Q: What does DFT-r2SCAN give for CdCN₂ (cadmium cyanamide) (R3̄m) (-1.6% biaxial strain in the (0001) plane)?
A: The electron effective mass m* is 0.70 m₀.

Task: estimate the DFT-r2SCAN result for PuBi₂O₆ (Immm).
Answer: saturation magnetic polarisation J_s 0.22 T and Fermi-level spin polarization 30 %